First-principles data

BaAg₂SeS in I4cm | r2SCAN+rVV10 | distance to the convex hull: 79 meV per atom | crystal binding energy relative to isolated atoms: 3.85 eV per atom | theoretical density: 5.73 g/cm^3
KCrO3Cl in P21/c | DFT-r2SCAN (remark: without LO-TO splitting) | ω_max(Γ): 1027 1/cm
Sr₂MgRhO₆ in I4/m | DFT-HSE06 | theoretical smallest direct gap: 1.01 eV
RuCuZn₂, (110) film, thickness of about 8 Å, with substitution of the outermost Cu by Ni | DFT-PBEsol | D(E) averaged from about 0.2 eV below to about 0.2 eV above EF: 0.988 states/eV per atom